Simulation summary

At the DFT (r2SCAN) level, PdFr4Si2O7 (#2) shows a mean net atomic charge of Fr from Bader analysis of 0.88 e, a mean net atomic charge of Pd from Bader analysis of 0.74 e, a mean net atomic charge of Si from Bader analysis of 3.29 e and a mean net atomic charge of O from Bader analysis of -1.55 e.
At the DFT (r2SCAN) level, Hg (Cmmm) shows a mean net atomic charge of Hg from Bader analysis of 0.00 e.
According to DFT (r2SCAN), Cu2RhSr (#166) has a mean net atomic charge of Sr from Bader analysis of 1.39 e, a mean net atomic charge of Rh from Bader analysis of -0.86 e and a mean net atomic charge of Cu from Bader analysis of -0.27 e.
At the DFT (r2SCAN) level, Rh2Ba5O9 (#150) shows a mean net atomic charge of Ba from Bader analysis of 1.55 e, a mean net atomic charge of Rh from Bader analysis of 1.47 e and a mean net atomic charge of O from Bader analysis of -1.19 e.
At the DFT (r2SCAN) level, TiGeO4 (#65) shows a mean net atomic charge of Ti from Bader analysis of 2.38 e, a mean net atomic charge of Ge from Bader analysis of 2.57 e and a mean net atomic charge of O from Bader analysis of -1.24 e.
According to r²SCAN+rVV10, C10H12N2O3S (P-1) has a mean net atomic charge of C from Bader analysis of 0.20 e, a mean net atomic charge of H from Bader analysis of 0.10 e, a mean net atomic charge of O from Bader analysis of -0.72 e, a mean net atomic charge of N from Bader analysis of -0.50 e and a mean net atomic charge of S from Bader analysis of 0.01 e.
At the DFT (r2SCAN) level, MnYSi (#129) shows a mean net atomic charge of Y from Bader analysis of 1.51 e, a mean net atomic charge of Mn from Bader analysis of 0.30 e and a mean net atomic charge of Si from Bader analysis of -1.81 e.
At the DFT (r2SCAN) level, CaTl2P2O6 (#166) shows a mean net atomic charge of Tl from Bader analysis of 0.80 e, a mean net atomic charge of Ca from Bader analysis of 1.68 e, a mean net atomic charge of P from Bader analysis of 3.03 e and a mean net atomic charge of O from Bader analysis of -1.56 e.
According to DFT (r2SCAN), Be2Au2Cu3 (#12) has a mean net atomic charge of Cu from Bader analysis of -0.17 e, a mean net atomic charge of Au from Bader analysis of -1.24 e and a mean net atomic charge of Be from Bader analysis of 1.50 e.
At the DFT (r2SCAN) level, Y2In3Si (Pmm2) shows a mean net atomic charge of Y from Bader analysis of 1.53 e, a mean net atomic charge of In from Bader analysis of -0.65 e and a mean net atomic charge of Si from Bader analysis of -1.10 e.
According to DFT (r2SCAN), Ni3Mg2Ge2 (#160) has a mean net atomic charge of Mg from Bader analysis of 1.60 e, a mean net atomic charge of Ni from Bader analysis of -0.69 e and a mean net atomic charge of Ge from Bader analysis of -0.57 e.
At the r²SCAN+rVV10 level, Tl3BrCl2 (Immm) shows a mean net atomic charge of Tl from Bader analysis of 0.71 e, a mean net atomic charge of Br from Bader analysis of -0.66 e and a mean net atomic charge of Cl from Bader analysis of -0.73 e.
According to r²SCAN+U+rVV10, FeSb2F8 (P-1) has a mean net atomic charge of Fe from Bader analysis of 1.63 e, a mean net atomic charge of Sb from Bader analysis of 2.26 e and a mean net atomic charge of F from Bader analysis of -0.77 e.
At the DFT (r2SCAN) level, PdTlCl3 (#221) shows a mean net atomic charge of Tl from Bader analysis of 0.81 e, a mean net atomic charge of Pd from Bader analysis of 0.81 e and a mean net atomic charge of Cl from Bader analysis of -0.54 e.
According to r²SCAN+U, Ni6P7O24 (#11) has a mean net atomic charge of Ni from Bader analysis of 1.48 e, a mean net atomic charge of P from Bader analysis of 3.89 e and a mean net atomic charge of O from Bader analysis of -1.50 e.
At the DFT (r2SCAN) level, IrCo2Sb6 (#162) shows a mean net atomic charge of Co from Bader analysis of -0.34 e, a mean net atomic charge of Ir from Bader analysis of -0.90 e and a mean net atomic charge of Sb from Bader analysis of 0.26 e.
At the r²SCAN+rVV10 level, CaLa5Te6 (C2/m) shows a mean net atomic charge of Ca from Bader analysis of 1.43 e, a mean net atomic charge of La from Bader analysis of 1.50 e and a mean net atomic charge of Te from Bader analysis of -1.49 e.
At the DFT (r2SCAN) level, In5Co2Ti4 (#10) shows a mean net atomic charge of Ti from Bader analysis of 1.21 e, a mean net atomic charge of Co from Bader analysis of -1.29 e and a mean net atomic charge of In from Bader analysis of -0.45 e.
According to DFT (r2SCAN), SrIrCuGa (R3m) has a mean net atomic charge of Sr from Bader analysis of 1.38 e, a mean net atomic charge of Ir from Bader analysis of -1.44 e, a mean net atomic charge of Cu from Bader analysis of -0.19 e and a mean net atomic charge of Ga from Bader analysis of 0.26 e.
At the r²SCAN+rVV10 level, yttrium sesquitelluride (#2) shows a mean net atomic charge of Y from Bader analysis of 1.86 e and a mean net atomic charge of Te from Bader analysis of -1.24 e.
At the DFT (r2SCAN) level, Sn4Pt2Ca3 (#12) shows a mean net atomic charge of Ca from Bader analysis of 1.41 e, a mean net atomic charge of Pt from Bader analysis of -1.48 e and a mean net atomic charge of Sn from Bader analysis of -0.31 e.
At the DFT (r2SCAN) level, Ru19La5P12 (#189) shows a mean net atomic charge of La from Bader analysis of 1.52 e, a mean net atomic charge of Ru from Bader analysis of -0.14 e and a mean net atomic charge of P from Bader analysis of -0.42 e.
At the DFT (r2SCAN) level, HoNiSb (F-43m) shows a mean net atomic charge of Ho from Bader analysis of 1.53 e, a mean net atomic charge of Ni from Bader analysis of -0.72 e and a mean net atomic charge of Sb from Bader analysis of -0.80 e.
At the DFT (r2SCAN) level, K3ClF6 (#14) shows a mean net atomic charge of K from Bader analysis of 0.89 e, a mean net atomic charge of Cl from Bader analysis of 1.20 e and a mean net atomic charge of F from Bader analysis of -0.65 e.